Within PET-MAD-S 1.6 (machine-learned potential), ScIn5N6 (P3m1) is found to have a lowest zone-centre optic mode frequency (negative when imaginary) of 48.78 cm-1, a mean phonon thermal conductivity κph at a temperature of 300 K of 54.26 W m⁻¹ K⁻¹, a basal-plane (⊥ c) lattice thermal conductivity at T = 300 K of 65.31 W m⁻¹ K⁻¹, a κL along the c axis at 300 K of 32.17 W m⁻¹ K⁻¹ and a lattice thermal conductivity (κxx + κyy + κzz)/3 at 300 K with one isotope per element of 54.64 W m⁻¹ K⁻¹.
Cu2SnCl6 (R-3) was studied in r2SCAN+rVV10, where its calculated smallest direct gap equals 0.90 eV and its calculated band gap in the presence of spin-orbit coupling equals 0.83 eV.
BaMn2Sn2 (I4/mmm) was studied in DFT-r2SCAN, where its volume per atom equals 26.6 Å³/atom.
A neutral Cu monovacancy (4-fold site) in Ti3Cu3S8 (R-3m) (supercell size: 28 atoms) was studied in DFT-r2SCAN, where its average nearest-neighbor outward relaxation at the defect site equals -0.038 Å and its maximum change in position of a host atom equals 0.214 Å.